compound; symmetry; case; theory; remark; result
strontium cobalt arsenide (SrCo2As2); #139; -; PET-OMat-S (machine-learned potential); -; lowest ω_opt(Γ) (< 0 if imaginary) 108.5 cm-1
TaNiCo4 intermetallic; #216; -; PET-OMat-S (machine-learned potential); -; lowest ω_opt(Γ) (< 0 if imaginary) 74.49 cm-1
alpha-AgAlO2; -; +1.6% equibiaxial strain in (10-10); r²SCAN+D4; -; "lowest ω_opt(Γ) (< 0 if imaginary) 96.81 cm-1; orientationally averaged electronic relative permittivity ε_r,∞ 5.362; mean long-wavelength refractive index 2.316"
silver cadmium gallium oxide (AgCd2GaO4); #31; -; DFT (PBEsol); -; lowest ω_opt(Γ) (< 0 if imaginary) 38.52 cm-1
yttrium cobalt boride (YCo3B2); #191; pressure: 20 GPa; DFT-LDA; -; lowest ω_opt(Γ) (< 0 if imaginary) 181.8 cm-1
SiGe; #8; pressure: 3 GPa; r2SCAN meta-GGA; -; lowest ω_opt(Γ) (< 0 if imaginary) 96.04 cm-1
NbBSe; #166; -; HSE06+D3(BJ); -; lowest ω_opt(Γ) (< 0 if imaginary) 111.6 cm-1
magnesium niobium vanadium arsenide (Mg4NbVAs6); #8; -; r2SCAN meta-GGA; -; lowest ω_opt(Γ) (< 0 if imaginary) 49.60 cm-1
TeOBr2; Pca21; -; r²SCAN+D3(BJ); doubtful: it relaxed to a cell whose proportions differ from the given one's by over 8%; lowest ω_opt(Γ) (< 0 if imaginary) 17.34 cm-1
HfNb2; Cmcm; on the lattice of TiNb2; PET-MAD-S 1.6 (machine-learned potential); -; lowest ω_opt(Γ) (< 0 if imaginary) 68.60 cm-1
Sr2Au3Ge; R-3m; -1.5% biaxial strain in the (0001) plane; DFT (PBEsol); -; lowest ω_opt(Γ) (< 0 if imaginary) 42.12 cm-1
rubidium yttrium hydride (Rb2YH5); #107; -; r2SCAN meta-GGA; doubtful: it relaxed to a cell whose proportions differ from the given one's by over 8%; "lowest ω_opt(Γ) (< 0 if imaginary) -173.6 cm-1; orientationally averaged electronic relative permittivity ε_r,∞ 2.213; mean long-wavelength refractive index 1.488; Δn (n_e − n_o) -0.043"